{"compound": "BiFe2O6Y", "space_group": "R3", "method": "r²SCAN+U and HSE06", "effective e33 along the optimum direction [C/m2]": 2.79, "largest longitudinal piezoelectric charge coefficient [pC/N]": 16.2, "largest shear piezoelectric strain coefficient [pC/N]": 20.7, "absolute value of the hydrostatic piezoelectric modulus dh [pC/N]": 16.7, "maximum longitudinal piezoelectric voltage coefficient g33* [mV m/N]": 62.5, "maximum k_t² [%]": 17.7}
{"compound": "Ba2MoO5", "space_group": "Pna2_1", "method": "r2SCAN", "effective e33 along the optimum direction [C/m2]": 2.67, "largest longitudinal piezoelectric charge coefficient [pC/N]": 27.6, "largest shear piezoelectric strain coefficient [pC/N]": 33.8, "absolute value of the hydrostatic piezoelectric modulus dh [pC/N]": 30.2, "maximum longitudinal piezoelectric voltage coefficient g33* [mV m/N]": 78.3, "maximum k_t² [%]": 18.6}
{"compound": "O6ScTaZr", "space_group": "P4_2nm", "method": "r2SCAN", "effective e33 along the optimum direction [C/m2]": 0.20, "largest longitudinal piezoelectric charge coefficient [pC/N]": 0.6, "largest shear piezoelectric strain coefficient [pC/N]": 1.1, "absolute value of the hydrostatic piezoelectric modulus dh [pC/N]": 0.9, "maximum longitudinal piezoelectric voltage coefficient g33* [mV m/N]": 1.9, "maximum k_t² [%]": 0.0}
{"compound": "In2MgTe4", "space_group": "I-4", "method": "r²SCAN+rVV10 and r²SCAN", "effective e33 along the optimum direction [C/m2]": 0.17, "largest longitudinal piezoelectric charge coefficient [pC/N]": 4.1, "largest shear piezoelectric strain coefficient [pC/N]": 7.9, "absolute value of the hydrostatic piezoelectric modulus dh [pC/N]": 0.0, "maximum longitudinal piezoelectric voltage coefficient g33* [mV m/N]": 44.8, "maximum k_t² [%]": 0.6}
{"compound": "ordered ZnSe0.5S0.5", "space_group": "P3m1", "method": "r2SCAN", "effective e33 along the optimum direction [C/m2]": 0.12, "largest longitudinal piezoelectric charge coefficient [pC/N]": 2.0, "largest shear piezoelectric strain coefficient [pC/N]": 3.5, "absolute value of the hydrostatic piezoelectric modulus dh [pC/N]": 0.4, "maximum longitudinal piezoelectric voltage coefficient g33* [mV m/N]": 25.1, "maximum k_t² [%]": 0.2}
{"compound": "O9TiV3", "space_group": "Cc", "method": "r²SCAN+U and HSE06", "effective e33 along the optimum direction [C/m2]": 0.32, "largest longitudinal piezoelectric charge coefficient [pC/N]": 5.2, "largest shear piezoelectric strain coefficient [pC/N]": 10.5, "maximum longitudinal piezoelectric voltage coefficient g33* [mV m/N]": 21.7, "maximum k_t² [%]": 0.7, "maximum thickness-shear-mode (TSM) coupling coefficient k² [%]": 1.2}
{"compound": "BeGeSb2", "space_group": "I-42d", "method": "r²SCAN+rVV10 and r²SCAN", "effective e33 along the optimum direction [C/m2]": 0.06, "largest longitudinal piezoelectric charge coefficient [pC/N]": 0.6, "largest shear piezoelectric strain coefficient [pC/N]": 1.2, "absolute value of the hydrostatic piezoelectric modulus dh [pC/N]": 0.0, "maximum longitudinal piezoelectric voltage coefficient g33* [mV m/N]": 4.6, "maximum k_t² [%]": 0.0}
{"compound": "ordered MoTe0.5Se1.5", "space_group": "P-6m2", "method": "r²SCAN+rVV10 and r²SCAN", "effective e33 along the optimum direction [C/m2]": 0.05, "largest longitudinal piezoelectric charge coefficient [pC/N]": 0.4, "largest shear piezoelectric strain coefficient [pC/N]": 0.7, "absolute value of the hydrostatic piezoelectric modulus dh [pC/N]": 0.0, "maximum longitudinal piezoelectric voltage coefficient g33* [mV m/N]": 2.2, "maximum k_t² [%]": 0.0}
{"compound": "AgCu2PS4", "space_group": "I-42m", "method": "r2SCAN", "effective e33 along the optimum direction [C/m2]": 0.33, "largest longitudinal piezoelectric charge coefficient [pC/N]": 5.2, "largest shear piezoelectric strain coefficient [pC/N]": 11.8, "absolute value of the hydrostatic piezoelectric modulus dh [pC/N]": 0.0, "maximum longitudinal piezoelectric voltage coefficient g33* [mV m/N]": 57.1, "maximum k_t² [%]": 1.0}
{"compound": "Al3ClGe3Li4O12", "space_group": "P-43n", "method": "r2SCAN", "effective e33 along the optimum direction [C/m2]": 0.24, "largest longitudinal piezoelectric charge coefficient [pC/N]": 3.0, "largest shear piezoelectric strain coefficient [pC/N]": 5.1, "absolute value of the hydrostatic piezoelectric modulus dh [pC/N]": 0.0, "maximum longitudinal piezoelectric voltage coefficient g33* [mV m/N]": 60.5, "maximum k_t² [%]": 1.1}
{"compound": "AlMoO6V", "space_group": "P4_2nm", "method": "r²SCAN+U and HSE06", "effective e33 along the optimum direction [C/m2]": 0.79, "largest longitudinal piezoelectric charge coefficient [pC/N]": 2.0, "largest shear piezoelectric strain coefficient [pC/N]": 1.5, "absolute value of the hydrostatic piezoelectric modulus dh [pC/N]": 1.8, "maximum longitudinal piezoelectric voltage coefficient g33* [mV m/N]": 5.3, "maximum k_t² [%]": 0.4}
{"compound": "Mg3O7Ti2", "space_group": "Cmc2_1", "method": "r2SCAN", "effective e33 along the optimum direction [C/m2]": 3.81, "largest longitudinal piezoelectric charge coefficient [pC/N]": 24.6, "largest shear piezoelectric strain coefficient [pC/N]": 55.6, "absolute value of the hydrostatic piezoelectric modulus dh [pC/N]": 7.9, "maximum longitudinal piezoelectric voltage coefficient g33* [mV m/N]": 46.5, "maximum k_t² [%]": 11.9}
{"compound": "KLaO12P4", "space_group": "P2_1", "method": "r2SCAN", "effective e33 along the optimum direction [C/m2]": 0.35, "largest longitudinal piezoelectric charge coefficient [pC/N]": 5.0, "largest shear piezoelectric strain coefficient [pC/N]": 6.0, "absolute value of the hydrostatic piezoelectric modulus dh [pC/N]": 4.9, "maximum longitudinal piezoelectric voltage coefficient g33* [mV m/N]": 76.3, "maximum k_t² [%]": 2.3}